We ran r²SCAN on MgPdRh2O6 (No. 65) and found that its convex hull distance ΔE_hull is 60 meV per atom, its cohesive energy Ec is 4.60 eV per atom, its DOS at the Fermi level is 0.40 per eV per atom, its unrenormalised electronic heat capacity coefficient is 9.4 mJ/(mol K²) and its density ρ is 6.55 g cm⁻³.
We ran r2SCAN+rVV10 on BaNiCu (P21/m) and found that its convex hull distance ΔE_hull is 70 meV per atom, its cohesive energy Ec is 3.70 eV per atom, its DOS at the Fermi level is 0.65 per eV per atom, its unrenormalised electronic heat capacity coefficient is 4.59 mJ/(mol K²) and its density ρ is 5.10 g cm⁻³.